First-principles data

According to DFT-LDA, LaYTi2O6 [P-3m1] has a cell volume V (10 atoms) of 128.9 Å³.
According to r²SCAN, Hf2Ta2Al3 [P6/mmm] has a unit cell volume (Z = 1) of 123.4 Å³ and a volume per atom of 17.62 Å³.
At the vdW-DF-cx level, Zn5Hg2Te7 [I-4m2] shows a conventional cell volume (Z = 2) of 864.6 Å³.
At the MACE-MPA-0 (machine-learned potential) level, InLa2 [P63/mmc] shows a unit-cell volume (Z = 2) of 194.8 Å³.
At the DFT-LDA level, Hg5SeTe4 [I-4] shows a cell volume V of 629.2 Å³ and a number of formula units Z of 2.
According to PBE+D3(BJ), MoVSSeTe2 [P3m1] has a unit cell volume (Z = 2) of 250.6 Å³.
According to SevenNet-l3i5 (machine-learned potential), scheelite-type TcCsO4 has a unit-cell volume (Z = 4) of 545.7 Å³.
At the r²SCAN level, BiB3O6 [P2/c] shows a unit cell volume of 228.4 Å³ and a number of atoms in the cell of 20.
According to rev-vdW-DF2, YSc2Pd3 [P4/mmm] has a volume of the conventional unit cell (6 atoms) of 113.2 Å³ and a volume per atom of 18.87 Å³.
At the HSE level, Ni2SrBaSi2 [P4mm] shows a cell volume V of 150.7 Å³ and a number of atoms in the cell of 6.
At the r²SCAN level, ThGe2O6 [C2/m] shows a volume of the unit cell of 222.7 Å³, a number of formula units Z of 2 and a volume per atom of 12.37 Å³.
At the GGA-PBEsol level, Cu2TiCa [P4/mmm] shows a cell volume of 68.58 Å³, a number of formula units Z of 1 and a volume per atom of 17.14 Å³.
At the MACE-MPA-0 (machine-learned potential) level, GeBiSbTe4 [R3m] shows a conventional cell volume (hexagonal axes, 21 atoms) of 657.6 Å³.
According to GGA-PBEsol, hexagonal TaSi2 has a volume of the conventional unit cell (9 atoms) of 128.9 Å³.
According to r²SCAN, IrW3B3 [Cmcm] has a cell volume V of 309.4 Å³ and a number of formula units Z of 4.
According to GGA-PBE, Ba2TiSnO6 [P4/mmm] has a volume of the unit cell of 139.5 Å³ and a number of formula units Z of 1.
At the r²SCAN level, Zr2N2Te [C2/c] shows a unit cell volume (Z = 4) of 382.6 Å³.
According to PET-MAD-S 1.6 (machine-learned potential), CuLi2Ge [F-43m] has a cell volume of 205.6 Å³, a number of atoms in the cell of 16 and a volume per atom of 12.85 Å³.
According to PET-MAD-S 1.6+D3(BJ) (machine-learned potential), GeSSe [P3m1] has a volume of the conventional unit cell of 63.59 Å³ and a number of atoms in the cell of 3.
According to GGA-PBEsol, cuprostibite (Cu2Sb) has a volume of the unit cell of 94.56 Å³, a number of formula units Z of 2 and a volume per atom of 15.76 Å³.
At the MACE-MPA-0 (machine-learned potential) level, PtTeO4 [I-4] shows a unit cell volume (Z = 2) of 195.7 Å³.
At the WC level, AlAg2Li [Fm-3m] shows a cell volume (Z = 4) of 246.8 Å³.
According to r²SCAN, AlNiTa [F-43m] has a unit cell volume of 188.6 Å³, a number of formula units Z of 4 and a volume per atom of 15.72 Å³.
According to PET-MAD-S 1.6 (machine-learned potential), CdPbSSe [P3m1] has a conventional cell volume of 99.70 Å³, a number of formula units Z of 1 and a volume per atom of 24.92 Å³.
At the GGA-PBEsol level, PdCoS3 [R3c] shows a unit cell volume (hexagonal axes) of 458.4 Å³ and a number of formula units Z of 6.
According to r2SCAN+rVV10, Ti6Hf5CoYCa3O28 [P1] has a unit cell volume (44 atoms) of 495.4 Å³.
At the vdW-DF3-opt1 level, BiNbK2O6 [Fm-3m] shows a unit cell volume (40 atoms) of 544.3 Å³.
According to r²SCAN, Ag2ZnSiS4 [I-42m] has a unit cell volume (Z = 2) of 332.2 Å³ and a volume per atom of 20.76 Å³.
At the M06-SX level, cubic CsPbCl3 [Pm-3m] shows a unit-cell volume of 183.6 Å³ and a number of atoms in the cell of 5.
According to r²SCAN, Nb2CaSrO6 [P4/mmm] has a unit-cell volume (10 atoms) of 129.6 Å³.
At the GGA-PBE level, Ti4LaSr2NaO12 [P-42m] shows a volume of the conventional unit cell of 240.4 Å³, a number of atoms in the cell of 20 and a volume per atom of 12.02 Å³.
At the r²SCAN level, Rh5Ni2Li7B4 [Cmmm] shows a volume of the unit cell of 421.9 Å³ and a number of atoms in the cell of 36.